r2SCAN+rVV10 gives RbKAgBr₃ (space group P2₁/m) a K NQCC (absolute value) of 0.614 MHz, a highest nuclear quadrupole resonance frequency of potassium of 0.326 MHz, an electric field gradient Vzz at Ag of -2.54 ×10²¹ V/m² and a (Vxx − Vyy)/Vzz at the Ag site of 0.11.
r2SCAN gives YRh₂Ge₂ (space group I4/mmm) a Ge NQCC (absolute value) of 18.0 MHz and a highest nuclear quadrupole resonance frequency of germanium of 3.00 MHz.